Simulation summary

## LiAgTe (P$\bar{6}$m2, No. 187)
HSE06 results
unit cell volume: 78.35 Å³
number of formula units Z: 1

## Na2GeTeO6 (P21/c)
r2SCAN results
volume of the conventional unit cell (Z = 2): 206.8 Å³
volume per atom: 10.34 Å³

## BaSiH6 (R-3m)
r²SCAN+rVV10 results
unit cell volume (hexagonal axes, Z = 3): 262.8 Å³
volume per atom: 10.95 Å³

## GaBAsBi (R3m, No. 160)
rev-vdW-DF2 results
cell volume V (hexagonal axes, 12 atoms): 254.9 Å³